Crystal & Space group & System & Theory & Remark & Result \\
\hline
rocksalt BiTm & - & - & r2SCAN+rVV10 & - & atomic volume 30 A^3/atom \\
CsKSeS & P3m1 & - & MACE-MPA-0 (machine-learned potential) & - & lowest q = 0 optical phonon frequency ν$_{opt}$ (minus sign if imaginary) 65.06 1/cm \\
Cd2HgZnSe4 & Cm & +1.6% biaxial strain in the (001) plane, other dimensions held & DFT (r2SCAN) & - & lowest q = 0 optical phonon frequency ν$_{opt}$ (minus sign if imaginary) 26.24 1/cm \\
monoclinic Sr-Pd-Sn compound Sr$_{2}$PdSn$_{2}$ & C2/m, no. 12 & - & DFT (r2SCAN) & - & ratio of absorption cross-section to particle volume for a small sphere suspended in water at wavelengths of 400 to 700 nm 21 μm²/μm³; ratio of absorption cross-section to particle volume for a small sphere suspended in water at wavelengths of 700 to 1350 nm 8.5 μm²/μm³ \\
Ti6NbRu5 & Immm & - & DFT (r2SCAN) & - & occupation n_3d per Ti atom 2.8; titanium 3d band centre (filled states only, Fermi level at zero) -2.07 eV; occupation n_4d per Nb atom 4.6; niobium 4d band centre (filled states only, Fermi level at zero) -1.59 eV; occupation n_4d per Ru atom 7.4; ruthenium 4d band centre (filled states only, Fermi level at zero) -2.62 eV \\
rhombohedral manganese silicide (Mn$_{8}$Si) & R$\bar{3}$, no. 148 & - & DFT (r2SCAN) & - & ρ 6.01 g cm⁻³; energy above the convex hull of competing phases 76 meV/atom; E$_{coh}$ 3.44 eV per atom; density of states at the Fermi level 0.65 per eV per atom \\
rhombohedral calcium nickel boride (Ca$_{3}$Ni$_{7}$B$_{2}$) & R$\bar{3}$m, no. 166 & - & DFT (r2SCAN) & - & unscreened Drude plasma frequency ħω_p 2.33 eV; lowest unscreened intraband plasma energy over electric-field directions 1.90 eV; ħω of the lowest plasmon 9.55 eV; −ε′/ε″ (633 nm) 0.39; solar absorptance of an opaque sample 40 %; visible light transmittance of a 10 nm film 32 % \\
D019 Co$_{3}$Nb & - & - & DFT (r2SCAN) & - & d(log moment)/d(log volume) 3.20; bulk modulus under hydrostatic loading 192 GPa \\
rhombohedral Sc-Co-Ni-Zn compound Sc$_{4}$CoNi$_{2}$Zn & R$\bar{3}$m, no. 166 & - & DFT (r2SCAN) & - & d(log moment)/d(log volume) 2.18; bulk modulus under hydrostatic loading 99.0 GPa \\
NdIrSi3 & I4mm & holes & r2SCAN+SOC & The undoped crystal's own electrons and holes change the coefficient by 10 μV/K or more up to 10²¹ per cm³ at 300 K, up to 10²¹ at 600 K and up to 10²¹ at 900 K, and the second set's often at heavier doping and lower temperature too. Those values hang on the overlap, and on giving electrons and holes the same relaxation time. In the DFT code and without spin-orbit coupling, HSE06 gives these bands no gap & (PF/τ)_max (300 K) 0.50 ×10¹⁰ W/(m K² s); (PF/τ)_max (600 K) 1.1 ×10¹⁰ W/(m K² s); (PF/τ)_max (900 K) 1.7 ×10¹⁰ W/(m K² s) \\
triclinic Ag$_{2}$Co$_{3}$P$_{4}$O$_{14}$ & P$\bar{1}$, no. 2 & - & r2SCAN+U and HSE06 & - & wavenumber of the most intense infrared band 1048 1/cm; I$_{IR}$ of the strongest band 1933 km/mol; total infrared absorption intensity 16158 km/mol; highest infrared-active longitudinal optical mode frequency 1229 1/cm \\
tetragonal rubidium oxide (RbO$_{8}$) & P4/mmm, no. 123 & Li$_\text{i}^{0}$ defect, 36-atom cell & TM & - & DOS near E$_{F}$ (about ±0.4 eV) 0.469 states/eV per atom \\
orthorhombic Sc-Pt-Zn compound ScPtZn$_{2}$ & Pmmn, no. 59 & - & DFT (r2SCAN) & - & orbital-resolved DOS at E$_{F}$ for Sc 3d (eV⁻¹ per Sc atom) 0.80; orbital-resolved DOS at E$_{F}$ for Pt 5d (eV⁻¹ per Pt atom) 0.16; orbital-resolved DOS at E$_{F}$ for Zn 3d (eV⁻¹ per Zn atom) 0.009 \\
cubic bismuth niobium oxide (Bi$_{12}$NbO$_{20}$) & I23, no. 197 & - & DFT (r2SCAN) & - & atomic volume 17 A^3/atom \\
AgGaOS & P21/c & - & DFT (r2SCAN) & - & dE_g/dP 73.9 meV/GPa; calculated band gap volume deformation potential -3.00 eV; bulk modulus under hydrostatic loading 40.6 GPa \\
tetragonal Ca$_{4}$P$_{2}$O & I4/mmm, no. 139 & electron carriers & HSE06+SOC & - & Seebeck coefficient (1e+18 cm⁻³ doping, 900 K) -515 μV/K; Seebeck coefficient (1e+19 cm⁻³ doping, 900 K) -319 μV/K; Seebeck coefficient (1e+20 cm⁻³ doping, 900 K) -144 μV/K \\